Calculations on Mg2SnVO6 (P1) (at 600 K) with r2SCAN+U yield a frequency below which heat is carried in 100 nm grains (50%) of 95 cm-1 and a frequency below which heat is carried in 100 nm grains (90%) of 309 cm-1.
Calculations on monoclinic Dy₂O₃ (at a temperature of 300 K) with r2SCAN yield a frequency below which heat is carried in 100 nm grains (50%) of 80 cm-1 and a frequency below which heat is carried in 100 nm grains (90%) of 211 cm-1.
Calculations on Sn₂NiFeNb₂ (I4̄2d) (at a temperature of 600 K) with r2SCAN yield a frequency below which heat is carried in 100 nm grains (50%) of 96 cm-1 and a frequency below which heat is carried in 100 nm grains (90%) of 187 cm-1.
Calculations on EuCsSiS₄ (P2₁2₁2₁) (at a temperature of 300 K) with r2SCAN+rVV10 yield a frequency below which heat is carried in 100 nm grains (50%) of 34 cm-1 and a frequency below which heat is carried in 100 nm grains (90%) of 65 cm-1.
With r2SCAN, we obtain for Mg6SeS5 (C2/m) (at 600 K) a frequency below which heat is carried in 100 nm grains (50%) of 93 cm-1 and a frequency below which heat is carried in 100 nm grains (90%) of 251 cm-1.
With r2SCAN+U, we obtain for Mn₂SO₆H₂ (C2/c) (at a temperature of 300 K) a frequency below which heat is carried in 100 nm grains (50%) of 66 cm-1 and a frequency below which heat is carried in 100 nm grains (90%) of 188 cm-1.
Calculations on MgSr₃GeN₄ (Pnna) (at a temperature of 600 K) with r2SCAN yield a frequency below which heat is carried in 100 nm grains (50%) of 59 cm-1 and a frequency below which heat is carried in 100 nm grains (90%) of 312 cm-1.
With r2SCAN, we obtain for NbLaO₄ (P2/c) (at a temperature of 300 K) a frequency below which heat is carried in 100 nm grains (50%) of 88 cm-1 and a frequency below which heat is carried in 100 nm grains (90%) of 383 cm-1.
With r2SCAN, we obtain for TiZrCuO₅ (P2₁2₁2₁) (at a temperature of 300 K) a frequency below which heat is carried in 100 nm grains (50%) of 77 cm-1 and a frequency below which heat is carried in 100 nm grains (90%) of 323 cm-1.
With r2SCAN, we obtain for Lu3AlO6 (Cmc21) (at 300 K) a frequency below which heat is carried in 100 nm grains (50%) of 67 cm-1 and a frequency below which heat is carried in 100 nm grains (90%) of 287 cm-1.
With r2SCAN+rVV10, we obtain for SiH (P3̄m1) (at a temperature of 300 K) a frequency below which heat is carried in 100 nm grains (50%) of 112 cm-1.
With r2SCAN, we obtain for Lu6WO12 (R-3) (at 600 K) a frequency below which heat is carried in 100 nm grains (50%) of 57 cm-1 and a frequency below which heat is carried in 100 nm grains (90%) of 326 cm-1.